First-principles data

[vdW-DF-C09] SnTiSr2O6 (P4/mmm): volume of the unit cell = 127.7 Å³, number of atoms in the cell = 10, volume per atom = 12.77 Å³
[HSE06] LaBaNSe (Pca21): unit cell volume (16 atoms) = 485.1 Å³, volume per atom = 30.32 Å³
[r²SCAN] Cs2MnPF (P4/nmm): volume of the unit cell (Z = 2) = 275.8 Å³
[PW91] cubic germanium telluride: volume of the conventional unit cell (Z = 4) = 216.0 Å³, volume per atom = 27.00 Å³
[PET-MAD-S 1.6 (machine-learned potential)] HgLiFrTe2 (I-4m2): unit-cell volume (10 atoms) = 352.5 Å³
[r²SCAN] Zn2LiBO4 (I-42m): cell volume = 152.0 Å³, number of formula units Z = 2, volume per atom = 9.500 Å³
[r²SCAN] Y5Ge3C (P63/mcm): cell volume V (18 atoms) = 406.1 Å³
[PBEsol] Co5Zr (P6/mmm): volume of the conventional unit cell (Z = 1) = 74.42 Å³
[r²SCAN] cubic perovskite PbSnO3 (Pm-3m): volume of the conventional unit cell = 67.22 Å³, number of formula units Z = 1, volume per atom = 13.44 Å³
[MACE-MPA-0 (machine-learned potential)] magnesium arsenide (Pn-3m): unit-cell volume (Z = 2) = 244.5 Å³, volume per atom = 24.45 Å³
[r²SCAN+rVV10] GaZnAgTe3 (C2221): unit cell volume = 706.1 Å³, number of atoms in the cell = 24
[PET-MAD-S 1.6 (machine-learned potential)] PbMg7Se6Te2 (Amm2): volume of the conventional unit cell = 944.8 Å³, number of atoms in the cell = 32
[PBEsol] Ir2HgGa (Pm-3m): cell volume = 245.5 Å³, number of formula units Z = 4
[r²SCAN] RbZn4GaAs4 (I-4m2): unit cell volume = 453.2 Å³, number of formula units Z = 2
[optB88-vdW] h-scandium nitride (P63/mmc): unit cell volume (Z = 2) = 54.13 Å³
[SevenNet-0 (machine-learned potential)] Ba3Hf2S7 (I4/mmm): unit cell volume (Z = 2) = 643.5 Å³
[PBE] Cd2SrAs2 (P-3m1): cell volume = 132.8 Å³, number of atoms in the cell = 5, volume per atom = 26.56 Å³
[SevenNet-0 (machine-learned potential)] La2ZnGe3Si3 (Amm2): conventional cell volume (18 atoms) = 382.6 Å³
[r²SCAN+D3(BJ)] Ti2AgCu (P4mm): unit cell volume (4 atoms) = 60.55 Å³
[PBEsol] lithium hydrogen selenide (R3m): volume of the unit cell (hexagonal axes) = 137.1 Å³, number of atoms in the cell = 9
[PBE] TiHf3O8 (Immm): cell volume V = 292.6 Å³, number of formula units Z = 2
[r²SCAN] indium(III) bromide (C2/m): cell volume (16 atoms) = 529.4 Å³, volume per atom = 33.09 Å³
[EAM (force field)] Ni6Pd (C2/m): conventional cell volume (Z = 2) = 161.6 Å³
[r²SCAN] Bi2Ba3F12 (P1): cell volume = 291.4 Å³, number of atoms in the cell = 17